Simulation summary

| compound | symmetry | system | functional | remark | result |
|---|---|---|---|---|---|
| rhombohedral Ag2Cd3P10 | R3m, No. 160 | P vacancy, Wyckoff site 9b, x = 0.18, y = 0.82, z = 0.24 | r2SCAN with HSE06 band edges | - | number of unpaired electrons in the +1 charge state 0.00; number of unpaired electrons in the 0 charge state 1; number of unpaired electrons in the -1 charge state 0.00 |
| Ba4Nb2O9 | P63/m | O vacancy, site 12i at 0.11 0.36 0.61 | r2SCAN with HSE06 band edges | further charges may be stable | number of unpaired electrons in the +2 charge state 0.00; number of unpaired electrons in the 0 charge state 0.00; number of unpaired electrons in the -1 charge state 1 |
| ferroelectric orthorhombic hafnium dioxide | - | Ta-for-Hf substitution | r2SCAN with HSE06 band edges | further charges may be stable | number of unpaired electrons in the +1 charge state 0.00; number of unpaired electrons in the 0 charge state 1; number of unpaired electrons in the -1 charge state 2; number of unpaired electrons in the -3 charge state 0.00 |
| monoclinic SrSiN2 | P21/c, No. 14 | S-for-N substitution, Wyckoff position 4e at (0.29, 0.09, 0.92) | r2SCAN with HSE06 band edges | further charges may be stable | number of unpaired electrons in the +1 charge state 0.00; number of unpaired electrons in the 0 charge state 1; number of unpaired electrons in the -3 charge state 0.00 |
| rhombohedral lanthanum oxyfluoride | - | F vacancy | r2SCAN with HSE06 band edges | - | number of unpaired electrons in the +1 charge state 0.00; number of unpaired electrons in the 0 charge state 1; number of unpaired electrons in the -1 charge state 0.00 |
| KPO3 | P21/c | C on O's site, site 4e at 0.16 0.04 0.14 | r2SCAN with HSE06 band edges | - | number of unpaired electrons in the +2 charge state 0.00; number of unpaired electrons in the 0 charge state 0.00; number of unpaired electrons in the -1 charge state 1; number of unpaired electrons in the -2 charge state 0.00 |
| rock-salt calcia | - | S-for-O substitution | r2SCAN with HSE06 band edges | - | number of unpaired electrons in the +1 charge state 1; number of unpaired electrons in the 0 charge state 0.00 |
| cubic MgCd3O4 | P-43m, No. 215 | Ni-for-Mg substitution | r2SCAN with HSE06 band edges | further charges may be stable | number of unpaired electrons in the +1 charge state 3; number of unpaired electrons in the 0 charge state 2 |
| triclinic KNa2P3O9 | P-1, No. 2 | O vacancy, lattice site 2i, frac. coords [0.26, 0.58, 0.87] | r2SCAN with HSE06 band edges | further charges may be stable; From another starting structure this defect rearranged the whole cell, so a lower form exists, its energies are upper limits, and its levels may be wrong | number of unpaired electrons in the +2 charge state 0.00; number of unpaired electrons in the +1 charge state 1; number of unpaired electrons in the 0 charge state 0.00 |
| ScTaO4 | Pnc2 | interstitial Sc | r2SCAN with HSE06 band edges | further charges may be stable | number of unpaired electrons in the +3 charge state 0.00; number of unpaired electrons in the +2 charge state 1; number of unpaired electrons in the +1 charge state 0.00 |
| hexagonal gallium(III) nitride | - | Cd-for-Ga substitution | r2SCAN with HSE06 band edges | - | number of unpaired electrons in the 0 charge state 1; number of unpaired electrons in the -1 charge state 0.00 |
| orthorhombic BaMgTe2 | Pnma, No. 62 | Ba interstitial | r2SCAN+rVV10 with HSE06 band edges | further charges may be stable | number of unpaired electrons in the +2 charge state 0.00; number of unpaired electrons in the +1 charge state 1 |
| monoclinic strontium thiocyanate (Sr(SCN)2) | C2/c, No. 15 | S-on-N antisite defect | r2SCAN with HSE06 band edges | - | number of unpaired electrons in the +1 charge state 0.00; number of unpaired electrons in the 0 charge state 1; number of unpaired electrons in the -1 charge state 0.00; number of unpaired electrons in the -2 charge state 1; number of unpaired electrons in the -3 charge state 0.00 |
| hexagonal Sr3Co(CN)3 | P63/m, No. 176 | O-for-N substitution | r2SCAN with HSE06 band edges | - | number of unpaired electrons in the +1 charge state 0.00; number of unpaired electrons in the 0 charge state 1; number of unpaired electrons in the -1 charge state 0.00 |
| SrGa2O4 | P21/c | Mg on Ga's site, site 4e at 0.4 0.63 0.59 | r2SCAN with HSE06 band edges | - | number of unpaired electrons in the +1 charge state 0.00; number of unpaired electrons in the 0 charge state 1; number of unpaired electrons in the -1 charge state 0.00 |
| rhombohedral Sr7Hf(BO3)6 | R-3, No. 148 | Be-for-B substitution | r2SCAN with HSE06 band edges | - | number of unpaired electrons in the +1 charge state 0.00; number of unpaired electrons in the 0 charge state 1; number of unpaired electrons in the -1 charge state 0.00 |
| tetragonal Zr2Pt2GaSb | I-42d, No. 122 | Pt vacancy | r2SCAN with HSE06 band edges | - | number of unpaired electrons in the 0 charge state 0.00; number of unpaired electrons in the -1 charge state 1 |
| luzonite-type InGa3P4 | - | Ga vacancy | r2SCAN with HSE06 band edges | further charges may be stable | number of unpaired electrons in the +3 charge state 0.00; number of unpaired electrons in the +1 charge state 0.00; number of unpaired electrons in the -2 charge state 1; number of unpaired electrons in the -3 charge state 0.00 |
| double perovskite Sr2ScTaO6 | P21/c, No. 14 | La-for-Sr substitution | r2SCAN with HSE06 band edges | further charges may be stable | number of unpaired electrons in the +1 charge state 0.00; number of unpaired electrons in the 0 charge state 1 |
| monoclinic AuSbO3 | C2/m, No. 12 | Sb vacancy | r2SCAN with HSE06 band edges | further charges may be stable; The perfect crystal gains by a distortion that a defect or a carrier set off in another calculation, so it is probably unstable at 0 K, and these numbers are for the undistorted form | number of unpaired electrons in the -1 charge state 0.00; number of unpaired electrons in the -2 charge state 1 |
| tetragonal MnAlSi | I4mm, No. 107 | Mn vacancy | r2SCAN with HSE06 band edges | further charges may be stable | number of unpaired electrons in the 0 charge state 1; number of unpaired electrons in the -1 charge state 0.00 |
| ZnBe3Se4 | P-43m | Ce on Zn's site | r2SCAN with HSE06 band edges | - | number of unpaired electrons in the +2 charge state 0.00; number of unpaired electrons in the +1 charge state 1; number of unpaired electrons in the 0 charge state 2 |
| tetragonal Al2CS | I-42d, No. 122 | S-on-Al antisite defect | r2SCAN with HSE06 band edges | - | number of unpaired electrons in the +3 charge state 0.00; number of unpaired electrons in the +2 charge state 1; number of unpaired electrons in the +1 charge state 0.00; number of unpaired electrons in the 0 charge state 1; number of unpaired electrons in the -1 charge state 0.00 |
| tetragonal yttrium orthovanadate (YVO4) | I41/amd, No. 141 | Cl-for-O substitution | r2SCAN with HSE06 band edges | further charges may be stable | number of unpaired electrons in the +1 charge state 0.00; number of unpaired electrons in the 0 charge state 1 |
| orthorhombic yttrium scandate (YScO3) | Ibca, No. 73 | Y interstitial | r2SCAN with HSE06 band edges | - | number of unpaired electrons in the +3 charge state 0.00; number of unpaired electrons in the +2 charge state 1; number of unpaired electrons in the +1 charge state 0.00; number of unpaired electrons in the 0 charge state 1; number of unpaired electrons in the -1 charge state 2; number of unpaired electrons in the -2 charge state 1 |
| triclinic CuTiPSe5 | P-1, No. 2 | Nb-for-Ti substitution, lattice site 2i, frac. coords [0.23, 0.5, 0.5] | r2SCAN+rVV10 with HSE06 band edges | - | number of unpaired electrons in the 0 charge state 1 |
| SrGaAlS4 | P4/nbm | La on Sr's site | r2SCAN with HSE06 band edges | further charges may be stable | number of unpaired electrons in the +1 charge state 0.00; number of unpaired electrons in the 0 charge state 1 |
| alpha-Al2O3 | R-3c | Zr on Al's site | r2SCAN with HSE06 band edges | - | number of unpaired electrons in the +1 charge state 0.00; number of unpaired electrons in the 0 charge state 1; number of unpaired electrons in the -1 charge state 2 |
| RbSmO2 | R-3m | N on O's site | r2SCAN with HSE06 band edges | - | number of unpaired electrons in the +2 charge state 1; number of unpaired electrons in the +1 charge state 2; number of unpaired electrons in the 0 charge state 1; number of unpaired electrons in the -1 charge state 0.00 |
| CuAlBr4 | P-42c | Be on Al's site | r2SCAN+rVV10 with HSE06 band edges | further charges may be stable | number of unpaired electrons in the 0 charge state 1; number of unpaired electrons in the -1 charge state 0.00 |
| tetragonal rubidium niobate (RbNbO3) | P4mm, No. 99 | C-for-O substitution, Wyckoff position 2c at (0.5, 0, 0.6) | r2SCAN with HSE06 band edges | - | number of unpaired electrons in the -2 charge state 0.00 |
| rhombohedral Cd5SeS4 | R3m, No. 160 | N-for-S substitution, crystallographic site 3a located at 0, 0, 0.25 | r2SCAN+rVV10 with HSE06 band edges | further charges may be stable | number of unpaired electrons in the 0 charge state 1; number of unpaired electrons in the -1 charge state 0.00 |